When the Sm₄RhIn(100) surface (#216) is calculated with r²SCAN, the E_surf is 1.12 J/m².

We ran r²SCAN on the (110) surface of FeCo (Fd-3m) and found that its E_surf is 2.55 J/m².

We ran r²SCAN on FrHgF₃ (#221) and found that its nearest-neighbour Hg–F distance is 2.31 Å and its nearest-neighbour Fr–F distance is 3.26 Å.

We ran HSE on Sc₂PbSb (#166) and found that its min. optical phonon freq. at Γ (imag. as negative) is 87.60 cm⁻¹.